Computed values

Rh2YGeSi in I4mm, #107 by r²SCAN → average Bader volume of Y 15.0 Å3, average Bader volume of Rh 18.9 Å3, average Bader volume of Ge 17.5 Å3, average Bader volume of Si 13.6 Å3
CdCuGe2O6 in C2/c, #15 by r²SCAN+U → average Bader volume of Cu 11.3 Å3, average Bader volume of Cd 14.1 Å3, average Bader volume of Ge 7.9 Å3, average Bader volume of O 14.5 Å3
ScZrN in P3m1 by r²SCAN → average Bader volume of Sc 12.4 Å3, average Bader volume of Zr 22.7 Å3, average Bader volume of N 13.6 Å3
Pd2La3Ge7 in P2/m, #10 by r²SCAN → average Bader volume of La 21.9 Å3, average Bader volume of Pd 20.3 Å3, average Bader volume of Ge 21.5 Å3
Ga5CuCo6 in Immm, #71 by r²SCAN → average Bader volume of Co 11.8 Å3, average Bader volume of Cu 11.1 Å3, average Bader volume of Ga 11.5 Å3
UK2S3 in C2/m, #12 by r²SCAN+rVV10 → average Bader volume of K 21.0 Å3, average Bader volume of U 20.1 Å3, average Bader volume of S 33.9 Å3
Al2AuZr in Cmcm, #63 by r²SCAN → average Bader volume of Zr 16.0 Å3, average Bader volume of Au 30.7 Å3, average Bader volume of Al 12.2 Å3
SnLaBa2Se5 in Cmc21, #36 by r²SCAN+rVV10 → average Bader volume of Ba 27.9 Å3, average Bader volume of La 22.6 Å3, average Bader volume of Sn 22.0 Å3, average Bader volume of Se 36.3 Å3
CoSbTe in Pmn21, #31 by r²SCAN → average Bader volume of Co 13.0 Å3, average Bader volume of Sb 23.7 Å3, average Bader volume of Te 26.1 Å3
Sc3Ru3AsP2 in P-62m by r²SCAN → average Bader volume of Sc 10.1 Å3, average Bader volume of Ru 18.0 Å3, average Bader volume of As 15.4 Å3, average Bader volume of P 19.4 Å3
V2MnGe in Ama2 by r²SCAN → average Bader volume of V 11.1 Å3, average Bader volume of Mn 12.6 Å3, average Bader volume of Ge 17.3 Å3
MnSb4O6Cl2 in P212121, #19 by r²SCAN+U → average Bader volume of Mn 11.3 Å3, average Bader volume of Sb 20.6 Å3, average Bader volume of O 15.0 Å3, average Bader volume of Cl 29.0 Å3
Cu3La2 in Cmcm, #63 by r²SCAN → average Bader volume of La 25.0 Å3, average Bader volume of Cu 20.7 Å3
Sr3Pd3Ga2 in Cmcm by r²SCAN → average Bader volume of Sr 20.5 Å3, average Bader volume of Pd 29.9 Å3, average Bader volume of Ga 20.7 Å3
yttrium oxyfluoride (YOF) in Pnma, #62 by r²SCAN → average Bader volume of Y 12.5 Å3, average Bader volume of O 14.3 Å3, average Bader volume of F 14.4 Å3
PdNi6Ti in P4/mmm, #123 by r²SCAN → average Bader volume of Ti 8.9 Å3, average Bader volume of Ni 11.5 Å3, average Bader volume of Pd 14.5 Å3
CTGS (CTGS) by r²SCAN → average Bader volume of Ca 12.4 Å3, average Bader volume of Ga 7.8 Å3, average Bader volume of Ta 8.9 Å3, average Bader volume of Si 2.9 Å3, average Bader volume of O 14.8 Å3
PbCs2GeCl6 in Fm-3m, #225 by r²SCAN+rVV10 → average Bader volume of Cs 40.5 Å3, average Bader volume of Pb 22.7 Å3, average Bader volume of Ge 15.3 Å3, average Bader volume of Cl 33.3 Å3
AlIr4Ca2Ge3 in P-4m2, #115 by r²SCAN → average Bader volume of Ca 13.0 Å3, average Bader volume of Ir 25.1 Å3, average Bader volume of Al 6.4 Å3, average Bader volume of Ge 15.3 Å3
Rh3Mn5 in Cmmm, #65 by r²SCAN → average Bader volume of Mn 11.6 Å3, average Bader volume of Rh 18.0 Å3
PaAg2Tl2Se4 in C2/m, #12 by r²SCAN+rVV10 → average Bader volume of Tl 28.5 Å3, average Bader volume of Ag 19.5 Å3, average Bader volume of Pa 21.4 Å3, average Bader volume of Se 29.4 Å3
AlMgBa2Te5 in Cmc21, #36 by r²SCAN+rVV10 → average Bader volume of Ba 28.0 Å3, average Bader volume of Mg 7.1 Å3, average Bader volume of Al 8.7 Å3, average Bader volume of Te 47.2 Å3
ZnAu8Ge2 in C2/m, #12 by r²SCAN → average Bader volume of Au 20.4 Å3, average Bader volume of Zn 12.0 Å3, average Bader volume of Ge 15.6 Å3
Zn2AgPd3Mg3 in P-62m, #189 by r²SCAN → average Bader volume of Mg 5.7 Å3, average Bader volume of Pd 23.1 Å3, average Bader volume of Ag 23.8 Å3, average Bader volume of Zn 15.4 Å3
CaRh2Al in P4/mmm by r²SCAN → average Bader volume of Ca 12.2 Å3, average Bader volume of Rh 23.2 Å3, average Bader volume of Al 6.1 Å3
niobium dioxide (NbO2) in I41/amd, #141 by r²SCAN → average Bader volume of Nb 10.0 Å3, average Bader volume of O 12.7 Å3
Ti3Si4 in Cmcm, #63 by r²SCAN → average Bader volume of Ti 10.4 Å3, average Bader volume of Si 17.8 Å3
K2Ni(H2P2O7)2·2H2O in P-1, #2 by r²SCAN+U → average Bader volume of K 20.7 Å3, average Bader volume of Ni 8.8 Å3, average Bader volume of H 1.5 Å3, average Bader volume of P 2.9 Å3, average Bader volume of O 17.0 Å3
Al2AgMg in Cmcm, #63 by r²SCAN → average Bader volume of Mg 6.9 Å3, average Bader volume of Ag 33.1 Å3, average Bader volume of Al 16.5 Å3
GaRh2YGe in I4mm, #107 by r²SCAN → average Bader volume of Y 15.7 Å3, average Bader volume of Rh 19.6 Å3, average Bader volume of Ga 15.4 Å3, average Bader volume of Ge 17.3 Å3
C12H16Cl2MnN2O3 in P-1 by r²SCAN+rVV10 → average Bader volume of N 14.1 Å3, average Bader volume of H 5.4 Å3, average Bader volume of Mn 10.5 Å3, average Bader volume of C 10.1 Å3, average Bader volume of O 16.6 Å3, average Bader volume of Cl 33.7 Å3
ScSr2LiB4O10 in P21/c, #14 by r²SCAN → average Bader volume of Li 3.2 Å3, average Bader volume of Sr 16.7 Å3, average Bader volume of Sc 8.2 Å3, average Bader volume of B 1.5 Å3, average Bader volume of O 14.9 Å3